First-principles data

## GeLa2Rh3 (space group R-3m)
r²SCAN results
ρλ along the worst axis: 16.9 ×10⁻¹⁶ Ω m²

## Nd3Zn11 (space group Immm)
r²SCAN results
bulk modulus B: 78 GPa

## Hf3Pt3Zn2 (space group P6_3/mcm)
r²SCAN results
interband ε2 at 0.5 eV: 52
interband ε2 at 0.75 eV: 35
interband ε2 at 1 eV: 37
interband ε2 at 1.25 eV: 34
interband ε2 at 1.5 eV: 27
interband ε2 at 2 eV: 22

## Ca3GaN3 (space group P4/mmm)
HSEsol results
c33: 155.7 GPa
c44: 27.21 GPa
νH: 0.277
polycrystalline longitudinal elastic wave velocity vl: 6.255 km/s
polycrystalline transverse sound velocity: 3.472 km/s
Debye temperature from elastic wave velocities: 457.3 K

## Rh(111) on BaWO4(101)
r2SCAN+rVV10 results
remark: this method failed a lab check: a work of adhesion's change between two substrates
work of separation W_sep: 0.710 J m-2
metal–substrate work of adhesion Wa (not exceeding 2σ_metal): 0.714 J m-2
θc: 137 °

## CrPdFe4 (space group F-43m)
PET-OMat-S (machine-learned potential) results
modulus of rigidity (Hill average): 84.83 GPa
Young's modulus (Voigt–Reuss–Hill average): 211.7 GPa
c11: 238.7 GPa
c12: 90.60 GPa
c44: 92.87 GPa
highest Gamma-point phonon wavenumber of the calculated cell: 373.9 cm-1

## K3Nb2O9U (space group P-3m1)
r2SCAN+U shifted to the HSE06 gap results
direct absorption onset at α = 1 μm⁻¹: 4.02 eV
calculated absorption onset energy minus bandgap: 1.12 eV
direct absorption onset at α = 10 μm⁻¹: 4.72 eV
direct absorption coefficient at 589 nm: 0.00 per μm
limiting efficiency of a 0.5-micrometre-thick solar cell based on the direct absorption spectrum: 0.4 %

## BaLaPd4Sn2 (space group P-6m2)
r²SCAN results
N_5d(EF) of Ba in states/(eV·Ba atom): 0.50
N_5d(EF) of La in states/(eV·La atom): 0.63
N_4f(EF) of La in states/(eV·La atom): 0.081
N_4d(EF) of Pd in states/(eV·Pd atom): 0.31
N_5s(EF) of Sn in states/(eV·Sn atom): 0.034
N_5p(EF) of Sn in states/(eV·Sn atom): 0.94